With r2SCAN+rVV10 shifted to the HSE06 gap, we obtain for Na3Tb2ScTe6 [C2/m] an index of refraction at 589 nm for light polarized perpendicular to the ab-plane of 2.81, a refractive index along the b axis at 589 nm of 3.25 and a real part of the refractive index for E ∥ a at 589 nm of 3.25.
With r2SCAN+rVV10 shifted to the HSE06 gap, we obtain for RbHg2RuBr8 [P-1] a refractive index n for 589 nm light polarised at 54° to the c axis of 2.12, a RI at 589 nm (vibration direction 34° from a) of 2.33 and a refractive index at 589 nm for light polarized at 49° to b of 2.47.
In experiments on Na0.5K0.5NbO3 (alloy, Amm2), the refractive index is 2.247 (film, at 670 nm, in the basal plane, 298 K, waveguide refractometry). Calculations on sodium potassium niobate [Pm] with r2SCAN shifted to the HSE06 gap yield a RI at 589 nm (vibration direction 30° from a) of 2.14, a refractive index n for 589 nm light polarised at 30° to the c axis of 2.22 and a refractive index along the b axis at 589 nm of 2.24.
With r2SCAN shifted to the HSE06 gap, we obtain for Gd3YV4O16 [C222] a real part of the refractive index for E ∥ a at 589 nm of 2.21, a refractive index along the b axis at 589 nm of 2.03 and a refractive index along the c axis at 589 nm of 2.03.
With r2SCAN shifted to the HSE06 gap + spin-orbit coupling, we obtain for Sr2PbUS6 [R3] a RI at 589 nm (polarization ⊥ c) of 3.15 and a refractive index along the c axis at 589 nm of 3.28.
Calculations on Bi2MoO4(TeO3)2 [C2/c] with r2SCAN+rVV10 shifted to the HSE06 gap yield a refractive index along the b axis at 589 nm of 2.38, an index of refraction for 589 nm light polarized perpendicular to the bc-plane of 2.43 and a refractive index along the c axis at 589 nm of 2.49.
With r2SCAN+rVV10 shifted to the HSE06 gap, we obtain for KSmIn2Br6 [R3] a RI at 589 nm (polarization ⊥ c) of 2.06 and a refractive index along the c axis at 589 nm of 2.02.
With r2SCAN+rVV10 shifted to the HSE06 gap, we obtain for Ca3Ce2ThP6 [C2/m] a refractive index along the b axis at 589 nm of 3.73, a refractive index n for 589 nm light polarised at 4° to the c axis of 3.06 and a RI at 589 nm (almost normal to the bc plane) of 3.72.
Calculations on BiICl2 [C2/m] with r2SCAN shifted to the HSE06 gap + spin-orbit coupling yield a RI at 589 nm (vibration direction 37° from a) of 2.27, a refractive index n for 589 nm light polarised at 48° to the c axis of 2.79 and a refractive index along the b axis at 589 nm of 2.85.
Calculations on BiGaAlSe4 [P4/nnc] with r2SCAN+rVV10 shifted to the HSE06 gap yield a RI at 589 nm (polarization ⊥ c) of 3.14 and a refractive index along the c axis at 589 nm of 2.96.
Calculations on LiBaSbCl6 [P312] with r2SCAN+rVV10 shifted to the HSE06 gap yield a RI at 589 nm (polarization ⊥ c) of 1.98 and a refractive index along the c axis at 589 nm of 1.96.
Calculations on BiCdS2Br [C2/m] with r2SCAN shifted to the HSE06 gap yield a refractive index n for 589 nm light polarised at 37° to the c axis of 2.77, a RI at 589 nm (vibration direction 38° from a) of 3.03 and a refractive index along the b axis at 589 nm of 3.15.
With r2SCAN shifted to the HSE06 gap, we obtain for Ti2CoRhBi2 [Pm] a refractive index approximately perpendicular to (001) at a wavelength of 589 nm of 6.62, a refractive index along the b axis at 589 nm of 6.96 and a RI at 589 nm (vibration direction 9° from a) of 7.08.
With r2SCAN shifted to the HSE06 gap, we obtain for AgPtF5 [C2/c] a refractive index n for 589 nm light polarised at 10° to the c axis of 1.71, a refractive index along the b axis at 589 nm of 1.88 and a RI at 589 nm (vibration direction 47° from a) of 2.06.
Calculations on Cs2GeSe2S [C2/m] with r2SCAN+rVV10 shifted to the HSE06 gap yield a refractive index along the b axis at 589 nm of 1.97, a refractive index n for 589 nm light polarised at 60° to the c axis of 2.15 and a RI at 589 nm (vibration direction 25° from a) of 2.18.
Calculations on FeSc2NpO8 [Cmmm] with r2SCAN+U shifted to the HSE06 gap yield a real part of the refractive index for E ∥ a at 589 nm of 2.44, a refractive index along the b axis at 589 nm of 2.27 and a refractive index along the c axis at 589 nm of 2.56.